Calculated properties

| Formula | Space group | Method | Spin magnetization μ₀M [T] |
|---|---|---|---|
| KCuVCl6 | C2 | r²SCAN+SOC | 0.05 |
| V$_2$CrIr$_9$ | P4/mmm, #123 | r²SCAN+SOC | 0.12 |
| InCrAsO$_6$ | P4$_2$nm, #102 | r²SCAN+SOC | 0.25 |
| CoAuSb$_2$ | P-3m1, #164 | r²SCAN+SOC | 0.08 |